Formula	Space group	Case	lab value	Method	Remark	Result
NbTeS	P2/m	-	-	HSE06+D3(BJ)	-	calculated band gap 0.00 eV
TlAuBr₃	Cmc2₁	-	-	r2SCAN+rVV10	-	absorption of a small sphere in water (400 to 700 nm) 12 μm²/μm³; absorption of a small sphere in water (700 to 1350 nm) 12 μm²/μm³
Bi₂MnRhO₈	Cmmm	-	-	DFT-r2SCAN	-	nearest neighbours (Mn–O) 1.93 Å; nearest neighbours (Rh–O) 1.98 Å; nearest neighbours (Bi–O) 2.13 Å
CaRh₄Si₂	P4₂/mnm	-	-	DFT-r2SCAN	-	mean interband ε2 from 800 to 2500 nm 37
TiMn₂Se₆	P-3m1	-	-	rMS-RPBEl	-	density of states within about 0.2 eV of the Fermi level 0.255 states/eV per atom; spin polarisation near the Fermi level 46.23 %; largest spin moment on one atom 3.217 μB
Sr2Ge2Se5	P21/c	interstitial H, in the growth that favours it most	-	r2SCAN+rVV10 with HSE06 band edges	further charges may be stable	formation energy with Fermi level in mid gap 1.27 eV
InAs	-	Bi_In	-	r2SCAN+rVV10 with HSE06 band edges	further charges may be stable	transition level above valence band (+2/+1) 0.03 eV; transition level below conduction band (+2/+1) 0.39 eV
Y₂PtO₅	P2₁/c	NSP calculation	-	DFT-r2SCAN	-	volume 12.6 Å³/atom
ordered Cd₀.₃₇₅Hg₀.₂₅Zn₀.₃₇₅S	P3m1	P = 3 GPa	-	PET-MAD-S 1.6+D3(BJ) (machine-learned potential)	-	volume 22.0 Å³/atom
Sr4Al6O12S	I-43m	-	-	DFT-r2SCAN	-	electron Frohlich coupling 3.78; electron polaron binding 143 meV; electron polaron mass 1.0 m_e; mean longitudinal polar phonon 36 meV
AgGaCr₄S₈	F-43m	-	-	DFT-r2SCAN	-	electrons per atom (filled shells, Ag 4d) 9.7; band centre from the valence band top (filled shells, Ag 4d) -3.32 eV; electrons per atom (filled shells, Ga 4s) 1.0; band centre from the valence band top (filled shells, Ga 4s) -8.04 eV; electrons per atom (filled shells, Ga 4p) 1.6; electrons per atom (filled shells, Cr 3d) 4.7
Sc₃NbSn₂C₂	P3m1	-	-	DFT-r2SCAN	-	field gradient Vzz (Nb) 0.22 ×10²¹ V/m²; field gradient's asymmetry (Nb) 0.00; quadrupole coupling size (Nb) 1.70 MHz; highest NQR line (Nb) 0.283 MHz
SrMg2NiF8	Cmmm	-	-	r2SCAN+U	-	distance to the next valence band of its spin 0.04 eV
interface of Ge₀.₁₈₇₅Si₀.₈₁₂₅ with Ge₀.₄₆₈₇₅Si₀.₅₃₁₂₅, (001) orientation, at the in-plane lattice constant of Si₀.₅Ge₀.₅	-	-	-	HSE06 + spin-orbit coupling	-	electron barrier from the first layer into the second 0.262 eV; hole barrier from the first layer into the second -0.156 eV; calculated first layer's gap 0.849 eV; calculated second layer's gap 0.955 eV
AgAu₂Sn₂	Immm	-	-	DFT-r2SCAN	-	mean Bader basin volume (Ag) 20.2 Å³; mean Bader basin volume (Au) 25.1 Å³; mean Bader basin volume (Sn) 21.3 Å³
Sb₃Te₅	Cm	-	-	r2SCAN+rVV10	-	density 6.35 g/cm³; energy above competing phases 11 meV/atom; cohesive energy 2.72 eV/atom; states at Fermi level 0.13 per eV per atom
Tl₂ZnSnF₆	R-3	-	-	DFT-r2SCAN	-	volume 16.7 Å³/atom
ordered In₀.₂Ga₀.₆Al₀.₂	C2/m	-	-	DFT-r2SCAN	-	interband ε2 (0.5 eV) 184; interband ε2 (0.75 eV) 117; interband ε2 (1 eV) 96; interband ε2 (1.25 eV) 82; interband ε2 (1.5 eV) 61; interband ε2 (2 eV) 32
AgInS2	Pna21	-	-	GW (G0W0 from r2SCAN)	-	quasiparticle weight at valence top 0.75; quasiparticle weight at conduction bottom 0.79
Ba₅CaO₆	C2/m	-	-	DFT-r2SCAN	doubtful	hole mass (harmonic mean over directions) 1.045 m_e
Ag₂HgGeS₄	Pna2₁	-	Ag2HgGeS4 (orthorhombic): density = 5.629 g/cm³ (X-ray density)	DFT-r2SCAN	-	density 5.53 g/cm³; energy above competing phases -9 meV/atom; cohesive energy 3.04 eV/atom
BiSbS3	Pnma	-	-	r2SCAN+rVV10	-	electron mass within layers 0.40 m_e; electron density of states mass 0.34 m_e; effective density of conduction states at 300 K 4.9e+18 per cm³; distance to the next conduction band 0.40 eV; hole mass 1.7 m_e; hole mass within layers 1.7 m_e
η-Mn₃N₂	I4/mmm	for T = 300 K	-	DFT-r2SCAN	metallic, and in good metals electrons carry most of the heat; the lattice part leaves out scattering by electrons, so may be too high	electronic thermal conductivity by Wiedemann Franz at 300 K (PBEsol) 12 W/(m K); lattice thermal conductivity 21 W/(m K); isotopically pure lattice thermal conductivity 21 W/(m K); lattice thermal conductivity in 100 nm grains 15 W/(m K); lattice thermal diffusivity 6.5 mm²/s; isochoric heat capacity 3.20 MJ/(m³ K); heat capacity weighted anharmonic linewidth percent of frequency 1.0
Cu₆TaNbSe₈	F-43m	-	-	DFT-r2SCAN	-	electronic permittivity 6.75; ionic permittivity 0.26; refractive index 2.60; birefringence 0.000; reflectance below the gap 0.197; electronic polarisability 57.1 Å³ per formula unit
BaCaAl2	Cmcm	-	-	DFT-r2SCAN	-	cohesive energy 3.07 eV/atom; density 2.57 g/cm³
CuGaTeSe	Cc	-	-	r2SCAN+rVV10	-	mean on site force constant (Cu) 71 N/m; mean on site force constant (Ga) 137 N/m; mean on site force constant (Te) 142 N/m; mean on site force constant (Se) 141 N/m
La2Co3RuSi4	P-4m2	-	-	DFT-r2SCAN	-	magnetic moment 0.12 μB/atom
YbCdP₂O₇	P-1	-	-	DFT-r2SCAN	-	calculated band gap with spin-orbit coupling 0.00 eV
double perovskite Sr₂SmNbO₆	-	-	-	r2SCAN shifted to the HSE06 gap	-	refractive index at long wavelengths 2.01; electronic permittivity 4.05; refractive index at 589 nm 2.06; birefringence at long wavelengths 0.012; birefringence at 589 nm 0.013; Abbe number 31
Mg₇NiO₈	P4/mmm	for T = 300 K	-	r2SCAN+U	-	median free path (heat carriers) 190 nm; median speed (heat carriers) 5.8 km/s; median lifetime (heat carriers) 36 ps
Cu₃Zn₁₃	Amm2	-	-	DFT-r2SCAN	-	mean Bader basin volume (Cu) 13.0 Å³; mean Bader basin volume (Zn) 13.5 Å³
KCd₄Sb₃	R-3m	-	-	r2SCAN+rVV10	-	states at Fermi level with spin-orbit coupling 0.04 per eV per atom